Computed values

Compound	Space group	Theory	Hole effective mass mh* in the (001) plane [m_0]	c-axis hole effective mass [m_0]
Ba₈P₅H	I4̄	r2SCAN+rVV10	1.9	1.6